Calculated properties

Within r2SCAN, rhombohedral Rb4MgP2 [R-3m, #166] is found to have a formation energy of -0.44 eV/atom. Mg2ZrS3O [Cm] was studied in HSE06, where its formation energy equals -1.88 eV/atom. Within PET-OMat-S (machine-learned potential), tetragonal SnGe4Si(100) surface [I-4m2, #119] (6.1 Å thick hydrogen-passivated film) is found to have a surface energy relative to the bulk and H2 molecules of 0.222 J/m². Within r2SCAN, Y2RuIn [P4/mmm] is found to have a permittivity at 633 nm (ε1) of 0.98 and a permittivity at 633 nm (ε2) of 18. Within r2SCAN, monoclinic Mg2Ni2Al3 [C2/m, #12] is found to have a wavelength (dip in reflectance) of 670 nm and a reflectance (dip in reflectance) of 53 %. Within r²SCAN with HSE06 band edges, N replacing O in double perovskite strontium magnesium tungstate [I4/m, #87] (Wyckoff position 4e at (0, 0, 0.26)) (remark: further charges may be stable) is found to have a transition level below conduction band (+3/+2) of 3.88 eV, a transition level above valence band (+2/0) of 1.48 eV, a transition level below conduction band (+2/0) of 2.98 eV, a transition level above valence band (0/-1) of 1.64 eV and a transition level below conduction band (0/-1) of 2.82 eV. the interface of InAsP (56.25% P) with InAsP (75% P), coherently strained to (001)-oriented InP was studied in HSE06+SOC, where its electron barrier from the first layer into the second equals 0.084 eV, its hole barrier from the first layer into the second equals 0.113 eV, its calculated first layer's gap equals 0.896 eV and its calculated second layer's gap equals 1.094 eV. Within HSE06+SOC, p-type conduction in pyrochlore lutetium dititanate is found to have a Seebeck coefficient at 900 K (doping 1e+18 per cm³) of 809 μV/K, a Seebeck coefficient at 900 K (doping 1e+19 per cm³) of 610 μV/K, a Seebeck coefficient at 900 K (doping 1e+20 per cm³) of 412 μV/K and a Seebeck coefficient at 900 K (doping 1e+21 per cm³) of 214 μV/K. SrCa5HfO8 [Immm] was studied in LDA (remark: doubtful: it includes the strain energy of another functional's geometry), where its formation energy equals -3.56 eV/atom. WRh4Pt4 [P1] was studied in r2SCAN, where its nearest neighbours (W–Rh) equals 2.65 Å and its nearest neighbours (Rh–Pt) equals 2.67 Å. Within r²SCAN+U, tetragonal Cu2CoCl4 [I-42m, #121] is found to have a mean Bader basin volume (Cu) of 14.6 Å³, a mean Bader basin volume (Co) of 12.9 Å³ and a mean Bader basin volume (Cl) of 27.2 Å³. monoclinic CsLa8Zn4Ge3AsO9 [P21/m, #11] was studied in r2SCAN, where its calculated band gap equals 0.21 eV.